DFT results

Ga₂BaTe₄ (Cccm) / r²SCAN+rVV10 / vibrational free energy (50 K): 19 meV/atom / vibrational free energy (100 K): 12 meV/atom / vibrational free energy (200 K): -17 meV/atom / vibrational free energy (298 K): -58 meV/atom / vibrational free energy (600 K): -228 meV/atom / vibrational free energy (1000 K): -512 meV/atom
CuPt-ordered Ga₂AsP (R3m) / r2SCAN / vibrational free energy (50 K): 40 meV/atom / vibrational free energy (100 K): 37 meV/atom / vibrational free energy (200 K): 21 meV/atom / vibrational free energy (298 K): -4 meV/atom / vibrational free energy (600 K): -123 meV/atom / vibrational free energy (1000 K): -339 meV/atom